Simulation summary

At the r2SCAN+rVV10 level, Y3BiO6 (R-3) (remark: doubtful: it includes the strain energy of another functional's geometry) shows a formation energy per atom of -3.3 eV per atom.